DFT results

crystal; space group; functional; magnetic moment per formula unit [μB]
CsRbPd2F6; P4/mmm; r²SCAN+rVV10; 0.00